First-principles data

- BaAu<sub>4</sub> [I4/mmm], element: Au: r2SCAN average Au 4f7/2 screening shift 0.21 eV